- ZnBaS$_2$ in R$\bar{3}$m: PBEsol lowest zone-center optical phonon frequency (negative if imaginary) 78.53 cm-1, mean high-frequency relative permittivity 3.739, static refractive index n(0) averaged over directions 1.934, refractive index difference n$_e$ − n$_o$ 0.282
- Zn$_2$CaO$_3$ in Immm: MACE-MPA-0 (machine-learned potential) cell volume per atom 12.0 A^3/atom
- rock-salt SrS in Fm-3m, O on S's site: r2SCAN+rVV10 with HSE06 band edges zero-phonon line for electron capture in charge state +1 3.26 eV, reorganisation energy λ for electron capture by a centre of charge +1 0.86 eV, average phonon energy ⟨ħω⟩ for electron trapping at a defect of charge +1 20 meV, S (Huang–Rhys, lower bound) for e⁻ capture at q = +1 42.5, classical energy barrier to non-radiative electron capture by the defect in charge state +1 1.68 eV, free-to-bound emission peak (radiative electron capture, initial q = +1) 2.40 eV
- PdAgTe$_2$ in Pmma: r²SCAN R(450 nm) 49 %, R(550 nm) 65 %, R(633 nm) 67 %, R(650 nm) 68 %
- ScNi2Ge in P63/mmc, (10-12) surface, no spin: r²SCAN work function Φ 3.88 eV
- SnBeAg$_2$S$_4$ in I$\bar{4}$2m: r²SCAN frequency of the strongest Raman-active phonon 327 cm-1, percentage of the total Raman spectral area in the strongest line 58, Raman efficiency of the strongest peak 14000 ×10⁻⁹ per cm per sr, combined scattering efficiency of all Raman-active modes 24000 ×10⁻⁹ per cm per sr, average electronic contribution to the dielectric constant 6.65
- PtRh$_3$La$_2$ in R$\bar{3}$m: r²SCAN ρλ along the worst axis 17.0 ×10⁻¹⁶ Ω m²
- AgBaTeF in P4/nmm: r2SCAN+rVV10 E_above_hull 0.0 meV/atom, atomization energy per atom 4.41 eV per atom, mass density 6.65 g cm⁻³, spin-orbit-corrected formation energy per atom -2.209 eV per atom
- Pt$_{14}$TiMg in P4/mmm: r²SCAN occupation n_3d per Ti atom 2.7, titanium 3d band centre (filled states only, Fermi level at zero) -2.97 eV, occupation n_5d per Pt atom 9.0, platinum 5d band centre (filled states only, Fermi level at zero) -3.44 eV
- TaRh2Ir8 in C2/m: r²SCAN interband imaginary permittivity ε″ at 3 eV 21, interband imaginary permittivity ε″ at 5 eV 7.9
- sillimanite (Al2SiO5) in Pnma: r²SCAN mean onsite force constant of the aluminum atoms 384 N/m, mean onsite force constant of the silicon atoms 771 N/m, mean onsite force constant of the oxygen atoms 351 N/m
- IrRhInO$_6$ in P$\bar{3}$1c: r²SCAN ρλ along the worst axis 107 ×10⁻¹⁶ Ω m², transport spin polarization P$_t$ -100 %